{"formula": "hexagonal ThBeSi", "sg": "P6_3/mmc", "xc": "DFT (r2SCAN)", "E_f [eV atom⁻¹]": -0.69}
{"formula": "L12 TiCo3", "xc": "DFT (PBE)", "E_f [eV atom⁻¹]": -0.26}
{"formula": "Na3SeS2", "sg": "P-62m", "xc": "r²SCAN+rVV10", "E_f [eV atom⁻¹]": -0.98}
{"formula": "hexagonal ordered W0.5Mo0.5Ru3", "sg": "P-6m2", "xc": "WC", "D(E) averaged from about 0.4 eV below to about 0.4 eV above E_F [states/eV per atom]": 0.940}